Calculations on ZrSiC2 (P3m1, no. 156) (+1.2% uniaxial strain along [11-20]) with DFT-PBEsol (remark: doubtful) yield a hole effective mass (harmonic mean over directions) of 0.278 mₑ.
Calculations on CsICl2 (R-3m) with TPSS yield a hole effective mass (harmonic mean over directions) of 1.521 mₑ.
With WC, we obtain for zinc blende aluminum phosphide a hole effective mass (harmonic mean over directions) of 0.344 mₑ.
With revPBE+D3(BJ), we obtain for orthorhombic tridymite (silica) (C222_1, no. 20) (+4.5% uniaxial strain along [010]) (remark: doubtful) a hole effective mass (harmonic mean over directions) of 2.671 mₑ.
With DFT-PBEsol, we obtain for NaCl-type strontium oxide (-1% biaxial strain in the (111) plane) a hole effective mass (harmonic mean over directions) of 0.797 mₑ, an energy relative to the unstrained structure of 2.125 meV/atom and a mean in-plane stress (negative in compression) of -1.894 GPa.
Calculations on CdAs2 (I4122) (at 1.5 GPa) with r²SCAN+D4 yield a hole effective mass (harmonic mean over directions) of 0.203 mₑ. In the lab, CdAs2 (tetragonal, I4122) at ambient pressure shows a hole mass of 0.346 m_e (single crystal, transverse, cyclotron resonance).
With DFT (LDA), we obtain for rock salt cesium bromide (Fm-3m, no. 225) (remark: doubtful) a hole effective mass (harmonic mean over directions) of 1.368 mₑ.
With DFT-PBEsol, we obtain for zinc blende cadmium telluride (at 2 GPa) a hole effective mass (harmonic mean over directions) of 0.150 mₑ, a polycrystalline shear modulus in the Voigt-Reuss-Hill approximation of 13.16 GPa, a Young's modulus (Voigt–Reuss–Hill average) of 36.34 GPa, a stiffness matrix element C11 of 60.97 GPa and a stiffness matrix element C12 of 45.67 GPa. Measurements on CdTe (F-43m) at ambient pressure find a hole mass of 0.72 m_e, a shear modulus of 14.2 GPa and a Young's modulus of 35.9 GPa (ceramic, 298 K, hot pressed). Measurements on CdTe (cubic, F-43m) at ambient pressure find a C11 of 53.5 GPa. Measurements on CdTe (zinc blende, F-43m) at ambient pressure find a C12 of 36.5 GPa.
Calculations on B1 strontium sulfide with DFT (r2SCAN) yield a hole effective mass (harmonic mean over directions) of 0.560 mₑ.
With optB88-vdW, we obtain for GaBP2 (P-4m2, no. 115) a hole effective mass (harmonic mean over directions) of 0.249 mₑ, a polycrystalline shear modulus in the Voigt-Reuss-Hill approximation of 81.85 GPa, a Young's modulus (Voigt–Reuss–Hill average) of 196.2 GPa, a stiffness matrix element C11 of 222.2 GPa and a stiffness matrix element C12 of 29.97 GPa.
Calculations on B2AlN3 (I-4m2, no. 119) with DFT (LDA) (remark: doubtful) yield a hole effective mass (harmonic mean over directions) of 0.802 mₑ.
With DFT-PBE, we obtain for In2BP3 (I-4m2, no. 119) (remark: doubtful: the gap is so narrow that the bands may be inverted) a hole effective mass (harmonic mean over directions) of 0.140 mₑ.